- m-hafnium dioxide, carbon-copper pair (C_O–Cu_i): r2SCAN meta-GGA (remark: the host may rearrange around C_O–Cu_i(-3); a level of C_O–Cu_i may be missing) metastable (-2/-3) level relative to the valence band maximum 4.28 eV
- InGaZnO4 (indium gallium zinc oxide) [P2/m], zinc vacancy defect, an ordered alloy: HSE06 hybrid DFT (remark: the host may rearrange around v_Zn(+1); a lower state of v_Zn(+1) may be missing) metastable (+1/0) level relative to the valence band maximum 1.27 eV, metastable donor ionization energy (+1/0) 1.72 eV
- ordered Hf0.5Zr0.5O2 [Pc], tungsten-vacancy pair (W_Hf–Vac_Zr), an ordered alloy: PBE0 (remark: some electrons of W_Hf–v_Zr(-7) may be the host's own; W_Hf–v_Zr(-7) may not be converged; a level of W_Hf–v_Zr may be missing) metastable (-6/-7) level relative to the valence band maximum 5.74 eV
- sapphire (aluminium oxide), carbon-yttrium pair (C_Al–Y_Al): HSE06 hybrid DFT (remark: C_Al–Y_Al(-3) can rearrange into a lower defect; C_Al–Y_Al(-3) is lower with its parts further apart; C_Al–Y_Al(-3) has rearranged away from the named sites) metastable (-2/-3) level relative to the valence band maximum 6.02 eV, metastable (-2/-3) level's depth below the conduction band minimum 2.09 eV
- β-trisilicon tetranitride, nitrogen vacancy defect: HSE06 hybrid DFT metastable (+3/+2) level relative to the valence band maximum 1.06 eV, metastable (+3/+2) level's depth below the conduction band minimum 4.71 eV, metastable (+2/+1) level relative to the valence band maximum 0.05 eV, metastable (+2/+1) level's depth below the conduction band minimum 5.73 eV
- GaAs (gallium monoarsenide), boron-vacancy pair (B_Ga–Vac_As): HSE06 hybrid DFT (remark: the host may rearrange around B_Ga–v_As(-1); B_Ga–v_As can rearrange into a lower defect) metastable acceptor ionization energy (0/-1) 0.96 eV, metastable (0/-1) level's depth below the conduction band minimum 0.39 eV
- MgO (magnesium monoxide), nitrogen-hydrogen pair (N_O–H_i): HSE06 hybrid DFT (remark: N_O–H_i(+4) may not be converged) metastable (+4/+3) level relative to the valence band maximum 0.19 eV, metastable (+4/+3) level's depth below the conduction band minimum 6.35 eV
- alpha-quartz SiO2 [P3221], N on O's site next to interstitial Cu: r2SCAN meta-GGA (remark: the host may rearrange around N_O–Cu_i(-2)) metastable (-1/-2) level relative to the valence band maximum 5.35 eV